DFT results

Compound	Space group	System	Method	Remark	Result
K1 P1 S5 V1	C2/m, no. 12	-	r2SCAN+rVV10	-	band centre from the valence band top (filled shells, S 3p) -3.12 eV
C24H14	P2_1/c, no. 14	-	r2SCAN+rVV10	-	mean Bader basin volume (C) 10.6 Å³; mean Bader basin volume (H) 6.4 Å³
Sr1 Zn1	R-3m, no. 166	-	GGA-PBEsol	-	resistivity times mean free path, ρλ (in the basal plane) 18.54 10⁻¹⁶ Ω m²; resistivity times mean free path, ρλ (along c) 20.38 10⁻¹⁶ Ω m²
Co1 Cu1 Ni2	R-3m, no. 166	-	r²SCAN	-	density 9.24 g/cm³; energy above competing phases 38 meV/atom; cohesive energy 4.46 eV/atom; states at Fermi level 0.83 per eV per atom
Cu2 Mn1 Se3 Sn1 Te1	Cm, no. 8	-	SevenNet-0 (machine-learned potential)	-	lowest optical phonon at the zone centre (negative if imaginary) 42.52 cm⁻¹
Ag2 In2 Se3 Te1	C2, no. 5	-	r2SCAN+rVV10	-	mean Bader charge (Ag) 0.28 e; mean Bader charge (In) 1.06 e; mean Bader charge (Te) -0.48 e; mean Bader charge (Se) -0.74 e
C12H11Cl2HgNOS	P-1, no. 2	-	r2SCAN+rVV10	-	energy above hull 269 meV/atom; cohesive energy 4.67 eV/atom; density 2.41 g/cm³; formation energy with spin-orbit coupling -0.105 eV/atom
Co1 Ir3 Zr4	Pm, no. 6	-	r²SCAN	-	volume 18 Å³ per atom
Ca1 La5 Se6	C2/m, no. 12	-	r2SCAN+rVV10	-	resistivity times mean free path along worst axis 22.8 ×10⁻¹⁶ Ω m²
Sc2OsZn	P4/mmm	-	r²SCAN	-	mean interband ε2 from 800 to 2500 nm 16
Cu4 Mn1 Pt15	P4/mmm, no. 123	-	r²SCAN	-	volume 15 Å³ per atom
Co1 Hf1 Mn1 Pt1	Pmmm, no. 47	(001)-plane biaxial strain: +1%, cell clamped out of plane	r²SCAN	-	calculated band gap 0.0 eV
Ge7Si25	P1	Ga on Ge's site, site 1a at 1.0 0.99 0.25, in the growth that favours it most	r2SCAN with HSE06 band edges	-	formation energy with Fermi level in mid gap 0.28 eV
As2 Er2 Ni1	P6_3/mmc, no. 194	holes	r2SCAN + spin-orbit coupling	The undoped crystal's own electrons and holes change the coefficient by 10 μV/K or more up to 10²¹ per cm³ at 300 K, up to 10²¹ at 600 K and up to 10²¹ at 900 K, and the second set's often at heavier doping and lower temperature too. Those values, of which some even have their sign reversed, hang on the overlap, and on giving electrons and holes the same relaxation time. r2SCAN can close a real gap. In the DFT code and without spin-orbit coupling, HSE06 gives these bands no gap	highest power factor over relaxation time (300 K) 0.0014 ×10¹⁰ W/(m K² s)
OsTe2	Pnnm	-	r²SCAN	-	electron density of states mass 0.66 m_e; effective density of conduction states at 300 K 1.3e+19 per cm³; distance to the next conduction band 0.44 eV; hole mass 0.56 m_e; hole density of states mass 0.90 m_e; effective density of valence states at 300 K 2.1e+19 per cm³
junction between HgCdS (Hg fraction 0.125) and HgCdS (Hg fraction 0.6875) on InP(001)	-	-	HSE06 + spin-orbit coupling	-	electron barrier from the first layer into the second -0.628 eV; hole barrier from the first layer into the second -0.394 eV; calculated first layer's gap 1.835 eV; calculated second layer's gap 0.813 eV
KAsSeTe	R3m	-	PET-MAD-S 1.6 (machine-learned potential)	-	bulk modulus 35 GPa
Cu4 Mn1 Sc1 Zn2	P4/mmm, no. 123	-	r²SCAN	-	states at the Fermi level 0.43 per eV per atom
KLiMgO2	C2/m	-	HSE06+BSE	-	binding energy of the lowest direct exciton 0.695 eV; energy of the lowest bright exciton 4.500 eV; refractive index at 589 nm with excitons 1.785
In1 Pa1 S4 Tl2	P2/m, no. 10	-	r2SCAN+rVV10	-	states at Fermi level with spin-orbit coupling 0.23 per eV per atom
Al3 Fe2 La3	C2/m, no. 12	-	r²SCAN	-	elastic constant (C46) -1.0 GPa
Cl1 Er1 H2	P-3m1, no. 164	-	r2SCAN+rVV10	-	volume 14 Å³ per atom
Ba2 Np1 Rb3 Te6	C2/m, no. 12	-	r2SCAN+rVV10	-	hole mass (at 2° from a) 1.8 m_e; hole mass (at 2° from the normal to the ab plane) 7.1 m_e; hole mass (along b) 8.4 m_e
Mg3 Sn2	R-3c, no. 167	-	r²SCAN	-	states at the Fermi level 0.16 per eV per atom
Ba2Sr4Bi3F2	I4/mmm	-	r2SCAN+rVV10	-	mean Bader charge (Ba) 1.19 e; mean Bader charge (Sr) 1.39 e; mean Bader charge (Bi) -2.04 e; mean Bader charge (F) -0.91 e
Br6 Li2 Se1	P-31m, no. 162	-	r2SCAN+rVV10	-	distance to the next valence band 0.00 eV
Cs4AgAuF	P21/m	-	r²SCAN	-	formation energy -0.8 eV per atom
O6 Pb1 Pt1 W1	P312, no. 149	-	GGA-PBEsol	-	electron effective mass 0.86 electron masses
Cu8 Y1 Zn4	I4/mmm, no. 139	-	r²SCAN	-	unscreened plasma energy of free electrons 5.77 eV; least unscreened plasma energy over polarisations 5.15 eV; lowest plasmon 12.33 eV; plasmonic quality −ε1/ε2 at 633 nm 1.6; sunlight absorbed by an opaque piece 24 %; daylight through a 10 nm film 35 %
α-BiB3O6	C2, no. 5	holes	r2SCAN + spin-orbit coupling	-	Seebeck coefficient at 600 K (doping 1e+18 per cm³) 723 μV/K; Seebeck coefficient at 600 K (doping 1e+19 per cm³) 525 μV/K; Seebeck coefficient at 600 K (doping 1e+20 per cm³) 327 μV/K; Seebeck coefficient at 600 K (doping 1e+21 per cm³) 143 μV/K
Al2 Ge1 Te1	I-42d, no. 122	-	r²SCAN	-	Debye mean of the sound speeds 3.18 km/s; highest sound speed in any direction 5.31 km/s; lowest sound speed in any direction 2.37 km/s; acoustic impedance of a polycrystal 19.8 MRayl; least lattice thermal conductivity at 300 K by Cahill's model 0.62 W/(m K)
C2H5F6N2Bi	P2_1/c, no. 14	-	HSE06+D3	-	calculated smallest direct gap 4.665 eV